Hf₂NiAu₃ (P4mm) was studied in DFT-r2SCAN, where its g(EF) equals 0.22 per eV per atom. Ta4Nb2Si3C3 (C2/c) was studied in DFT-r2SCAN, where its g(EF) equals 0.31 per eV per atom. Within DFT-r2SCAN, Y₃Co₄Ga₄ (I4̄3m) is found to have a g(EF) of 0.66 per eV per atom. Within DFT-r2SCAN, Sc6GeAs3P2 (C2/m) is found to have a g(EF) of 0.21 per eV per atom. Ti2Pt3Cu2 (C2/m) was studied in DFT-r2SCAN, where its g(EF) equals 0.49 per eV per atom. Within DFT-r2SCAN, HfZrPd₂Cu₂In₂ (P4̄m2) is found to have a g(EF) of 0.36 per eV per atom. HfTi₃Se (Pnma) was studied in DFT-r2SCAN, where its g(EF) equals 0.78 per eV per atom. EuZn₅ (P6/mmm) was studied in DFT-r2SCAN, where its g(EF) equals 0.43 per eV per atom. Within DFT-r2SCAN, LaSc₃Ag₄ (P4/mmm) is found to have a g(EF) of 0.71 per eV per atom. YPtB₄ (I4/mmm) was studied in DFT-r2SCAN, where its g(EF) equals 0.18 per eV per atom. Within DFT-r2SCAN, LaAu2Ga3 (C2/m) is found to have a g(EF) of 0.44 per eV per atom. Ca₂PtAu (Amm2) was studied in DFT-r2SCAN, where its g(EF) equals 0.34 per eV per atom.